First-principles data

Calculations on I-42d CuInTe2(001) on I4/mmm K2HgO2(001) with r²SCAN+rVV10 with HSE06 band edges yield a barrier height for holes going from the film to the substrate of -0.109 eV and a barrier height for electrons going from the substrate to the film of -2.56 eV.